{"formula": "Mg-Cu-Ag compound Mg8Cu2Ag", "sg": "C2/m, #12", "xc": "r2SCAN", "ε″ (interband, 3 eV)": 4.6, "ε″ (interband, 5 eV)": 1.5}
{"formula": "FeTiO3", "sg": "P1", "xc": "r2SCAN+U", "∂E_g/∂p [meV/GPa]": -14.8, "calculated volume deformation potential of the band gap a_V [eV]": 2.70, "calculated hydrostatic deformation potential of the lowest direct gap (dE/d ln V) [eV]": 2.61, "relative change in magnetic moment per unit volumetric strain, (dM/M)/(dV/V)": 0.05, "K [GPa]": 182, "observed": "FeTiO3 (ilmenite, R-3): bulk modulus = 170 GPa"}